DFT results

compound  symmetry  method  result
Ge6Ru7Th4  Im-3m  r2SCAN  unit cell volume 618.5 Å³; number of formula units Z 2
O8Se8TiZr7  R3  r2SCANh  unit cell volume (hexagonal axes) 1169 Å³; number of formula units Z 3
Sn2Sb2Se2Te3  Cm  LDA  unit cell volume (Z = 2) 542.3 Å³
GeLi2Te2  Pmn21  r2SCAN+rVV10  unit cell volume 237.0 Å³; number of atoms in the cell 10
AlFe2Zr2  Immm  PBEsol  unit cell volume 157.3 Å³; number of formula units Z 2
N6Nb2Ta3Ti  R32  r2SCAN  unit cell volume (hexagonal axes) 375.7 Å³; number of atoms in the cell 36
hexagonal O3Pr2  -  vdW-DF-cx  unit cell volume (Z = 1) 78.20 Å³
BMgNaO3  P-1  LDA  unit cell volume (12 atoms) 121.8 Å³; volume per atom 10.15 Å³
MnCoPt4Al2  R-3m  PET-OMat-S (machine-learned potential)  unit cell volume (hexagonal axes) 346.9 Å³; number of atoms in the cell 24
Ni4Sc3Si4  Immm  r2SCAN  unit cell volume 310.0 Å³; number of formula units Z 2; volume per atom 14.09 Å³
Na6HgC48  P-3m1  r2SCAN  unit cell volume 711.7 Å³; number of atoms in the cell 55
CdCu4MgO6  Pmm2  HSE06  unit cell volume 131.0 Å³; number of atoms in the cell 12; volume per atom 10.91 Å³
Ba2PtCuZn6  Fm-3m  PBEsol  unit cell volume 879.8 Å³; number of atoms in the cell 40
Al2Ga2InSb5  Imm2  MACE-MPA-0 (machine-learned potential)  unit cell volume (20 atoms) 619.8 Å³; volume per atom 30.99 Å³
Cd2Ge2AsP3  C2  r2SCAN  unit cell volume (16 atoms) 369.9 Å³
CdLi2Si  P2/m  r2SCAN  unit cell volume (8 atoms) 131.4 Å³